Calculated properties

Rb2PdSnBr6 (Fm-3m) by r2SCAN+rVV10 -> n(Sn 5p) per atom summed over filled states 1.7, n(Br 4p) per atom summed over filled states 5.5, centroid of the occupied Br 4p PDOS (EF = 0) -3.22 eV
Ce6RuBr10 (P-1) by r2SCAN+U -> n(Br 4p) per atom summed over filled states 5.3, bromine 4p band centre (filled states only, valence band top at zero) -4.96 eV
Mo3RuB3 (Cmcm) by r2SCAN -> n(Mo 4d) per atom summed over filled states 5.1, centroid of the occupied Mo 4d PDOS (EF = 0) -3.46 eV, n(Ru 4d) per atom summed over filled states 7.1, centroid of the occupied Ru 4d PDOS (EF = 0) -3.63 eV, n(B 2p) per atom summed over filled states 2.4, centroid of the occupied B 2p PDOS (EF = 0) -5.04 eV
TiIrCuZn (I-4m2) by r2SCAN -> n(Zn 3d) per atom summed over filled states 9.9, centroid of the occupied Zn 3d PDOS (EF = 0) -7.56 eV
Ba3Sr3AgIn2 (P-62m) by r2SCAN -> n(Ba 5p) per atom summed over filled states 6.0, centroid of the occupied Ba 5p PDOS (EF = 0) -14.39 eV, n(Ag 4d) per atom summed over filled states 9.9, centroid of the occupied Ag 4d PDOS (EF = 0) -5.04 eV, n(In 5s) per atom summed over filled states 1.7, centroid of the occupied In 5s PDOS (EF = 0) -4.93 eV
Sc2TiGa9 (P4/mmm) by r2SCAN -> n(Ga 4p) per atom summed over filled states 2.1, centroid of the occupied Ga 4p PDOS (EF = 0) -4.12 eV
LiCu2Si (Fm-3m) by r2SCAN -> n(Cu 3d) per atom summed over filled states 9.8, centroid of the occupied Cu 3d PDOS (EF = 0) -3.70 eV, n(Si 3p) per atom summed over filled states 3.7, centroid of the occupied Si 3p PDOS (EF = 0) -3.87 eV
HgZnTe2 (P-4m2) by r2SCAN+rVV10 -> n(Hg 5d) per atom summed over filled states 10, mercury 5d band centre (filled states only, valence band top at zero) -7.02 eV, n(Zn 3d) per atom summed over filled states 10, zinc 3d band centre (filled states only, valence band top at zero) -7.15 eV, n(Te 5s) per atom summed over filled states 1.9, tellurium 5s band centre (filled states only, valence band top at zero) -11.35 eV
ScFe4Ge2 (P42/mnm) by r2SCAN -> n(Ge 4p) per atom summed over filled states 3.4, centroid of the occupied Ge 4p PDOS (EF = 0) -3.65 eV
C11H13NO (P21) by r2SCAN+rVV10 -> n(C 2p) per atom summed over filled states 2.8, carbon 2p band centre (filled states only, valence band top at zero) -5.26 eV, n(H 1s) per atom summed over filled states 0.6, hydrogen 1s band centre (filled states only, valence band top at zero) -5.78 eV, n(O 2p) per atom summed over filled states 4.2, oxygen 2p band centre (filled states only, valence band top at zero) -4.98 eV
Cs2NaVSe4 (P21/m) by r2SCAN+rVV10 -> n(Cs 5p) per atom summed over filled states 6.0, cesium 5p band centre (filled states only, valence band top at zero) -7.85 eV, n(V 3d) per atom summed over filled states 3.7, vanadium 3d band centre (filled states only, valence band top at zero) -2.09 eV, n(Se 4p) per atom summed over filled states 4.8, selenium 4p band centre (filled states only, valence band top at zero) -1.63 eV
CaBi4Ti4O15 (Cmc2_1) by r2SCAN -> n(Bi 6s) per atom summed over filled states 1.8, bismuth 6s band centre (filled states only, valence band top at zero) -8.04 eV, n(Bi 6p) per atom summed over filled states 1.3, bismuth 6p band centre (filled states only, valence band top at zero) -3.62 eV, n(Ti 3d) per atom summed over filled states 2.0, titanium 3d band centre (filled states only, valence band top at zero) -3.17 eV